| Formula | Symmetry | Functional | Result |
|---|---|---|---|
| FeCoPCl | Pmm2 | r2SCAN+rVV10 | cell volume V (4 atoms) 63.99 Å³ |
| Sn4SiGe3 | R3m | MACE-MPA-0 (machine-learned potential) | volume of the conventional unit cell (hexagonal axes) 685.9 Å³; number of formula units Z 3 |
| Ca2ScTaO6 | R-3 | MS0 | volume of the conventional unit cell (hexagonal axes, Z = 3) 376.0 Å³ |
| fcc aluminium | - | PET-OMAD-S (machine-learned potential) | unit cell volume 64.72 Å³; number of atoms in the cell 4 |
| GeSi2 | P3m1 | DFT-PBEsol | volume of the unit cell 250.2 Å³; number of formula units Z 4; volume per atom 20.85 Å³ |
| RuAl2 | I4/mmm | DFT (LDA) | volume of the conventional unit cell (6 atoms) 80.59 Å³ |
| La2H3 | P-3m1 | r2SCAN+rVV10 | volume of the conventional unit cell (5 atoms) 81.75 Å³ |
| SrTe (strontium monotelluride) | R3m | PET-MAD-S 1.6 (machine-learned potential) | unit cell volume (hexagonal axes) 454.2 Å³; number of atoms in the cell 12 |